DFT results

Formula, Space group, Theory, Real part of the dielectric function at 633 nm, ε2 at 633 nm
monoclinic Mg2Au3Zn4, C2/m, r2SCAN, -22, 25
rhombohedral Sc2Cu3Ga, R-3m, r2SCAN, -5.2, 12
PdPt7Bi2Sb2, I4/mmm, r2SCAN, -12, 19
tetragonal ordered Mg0.8Zn0.2Pt3, P4/mmm, r2SCAN, -7.6, 24